First-principles data

compound, symmetry, theory, result
ordered CaPd2Sn0.5Ge1.5, P-4m2, r2SCAN, shear modulus G 28.2 GPa; Young's modulus 77.0 GPa; Poisson's ratio (μ) 0.37; ρ_calc 7.15 g/cc; inverse volume compressibility 94.8 GPa; universal anisotropy index A^U 0.35
Al5 Pd1 Sc6, Cmmm, r2SCAN, average Bader volume per Sc atom 12.3 Å3; average Bader volume per Pd atom 27.1 Å3; average Bader volume per Al atom 25.7 Å3
Cu2 Zr3, I4/mmm, r2SCAN+SOC, formation energy -0.09 eV per atom
Br12 Mg5 Sr1, C2/m, r2SCAN+rVV10, hole density-of-states effective mass 2.1 m_e; effective density of states in the valence band at 300 K 7.4e+19 cm^-3; E(VB) − E(VB−1) 0.12 eV